[PBEsol] tetragonal SnTiO3 [P4mm, No. 99]: elastic stiffness constant C44 = 29.25 GPa, ν_VRH = 0.282, aggregate compressional wave velocity VP = 4.809 km s⁻¹, polycrystalline transverse sound velocity = 2.650 km s⁻¹, elastic Debye temperature θD = 374.7 K
[SevenNet-0 (machine-learned potential)] Fe2PtNiN [P4/mmm, No. 123], external pressure of 10 GPa: elastic stiffness constant C44 = 58.57 GPa, ν_VRH = 0.335, aggregate compressional wave velocity VP = 4.845 km s⁻¹, polycrystalline transverse sound velocity = 2.413 km s⁻¹, elastic Debye temperature θD = 365.6 K